| Crystal | Symmetry | Method | Result |
|---|---|---|---|
| rhombohedral MoPd3 intermetallic | R-3m | r2SCAN | field gradient Vzz (Mo) 1.15 ×10²¹ V/m²; field gradient's asymmetry (Mo) 0.00; quadrupole coupling size (Mo) 0.614 MHz; highest NQR line (Mo) 0.184 MHz |
| CaY3Zn4 | P4/mmm | r2SCAN | field gradient Vzz (Ca) 0.10 ×10²¹ V/m²; field gradient's asymmetry (Ca) 0.00; quadrupole coupling size (Ca) 0.101 MHz; highest NQR line (Ca) 0.022 MHz; field gradient Vzz (Zn) -0.82 ×10²¹ V/m²; field gradient's asymmetry (Zn) 0.97 |